First-principles data

compound  symmetry  functional  result
ZnTa2O6  Imm2  r2SCAN meta-GGA  cell volume V (18 atoms) 216.9 Å³; volume per atom 12.05 Å³
monoclinic Be5Al6O14  P2_1, monoclinic  r2SCAN meta-GGA  cell volume V 411.5 Å³; number of formula units Z 2
Ca4SbAs  P4/mmm  OFR2  cell volume V (6 atoms) 179.8 Å³
BiSbS3  Immm  r2SCAN+D3(BJ)  cell volume V 491.0 Å³; number of atoms in the cell 20
In2Al6As6BiSb  Cm  r2SCAN meta-GGA  cell volume V (32 atoms) 835.2 Å³
rhombohedral GaAlP2  R3m, rhombohedral  revPBE+D3(BJ)  cell volume V (hexagonal axes) 237.8 Å³; number of formula units Z 3; volume per atom 19.81 Å³
orthorhombic Au2SiTe3  Cmc2_1, orthorhombic  vdW-DF-cx  cell volume V (24 atoms) 685.1 Å³
cubic AlGa3N4  P-43m, cubic  PBEsol+D3(BJ)-ATM  cell volume V 87.91 Å³; number of formula units Z 1
hexagonal La2RuCo3  P6_3/mmc, hexagonal  r2SCAN meta-GGA  cell volume V (Z = 2) 198.4 Å³; volume per atom 16.53 Å³
trigonal AlSeBr  P3m1, trigonal  r2SCAN+rVV10  cell volume V (3 atoms) 81.87 Å³
orthorhombic La4B7C9  Imm2, orthorhombic  DFT (PBE)  cell volume V (40 atoms) 461.2 Å³; volume per atom 11.53 Å³
tetragonal Sr4Hf2ZrTiO12  P4/m, tetragonal  MACE-MPA-0+D3(BJ) (machine-learned potential)  cell volume V (20 atoms) 267.8 Å³; volume per atom 13.39 Å³